Computed values

[vdW-DF2] TaSn2PtS8 (space group P2/m) (remark: doubtful: it includes the strain energy of another functional's geometry): energy of formation = -0.53 eV per atom
[PET-MAD-S 1.6 (machine-learned potential)] Sr2MgPd4Sb3 (space group P-4m2): volume = 22.8 Å³ per atom
[r²SCAN+rVV10] Na2BeSnCl6 (space group R3): field gradient Vzz (Be) = 0.97 ×10²¹ V/m², field gradient's asymmetry (Be) = 0.00, quadrupole coupling size (Be) = 1.24 MHz, highest NQR line (Be) = 0.618 MHz, field gradient Vzz (Sn) = -10.9 ×10²¹ V/m², field gradient's asymmetry (Sn) = 0.00
[r²SCAN+U] K2FePuO6 (space group Fm-3m): mean electron mass = 3.50 electron masses
[r2SCAN] AgHf2TeO8 (space group Cmmm): distance to the next valence band of its spin = 0.05 eV
[HSE06] Y4Cu2ZnGa (space group R-3m), Ga_Y[0] (next to 4 Cu, 1 Ga and 3 Zn), 32-atom supercell, referenced to the pure elements (remark: doubtful: it includes the strain energy of another functional's geometry): defect formation energy = 0.69 eV
[r2SCAN] Ti5Ir6Cu (space group Immm): elastic constant (C44) = 103 GPa, elastic constant (C55) = 146 GPa, elastic constant (C66) = 90.6 GPa
[r2SCAN] antiperovskite Y3TlC (310) surface: surface energy = 1.49 J/m²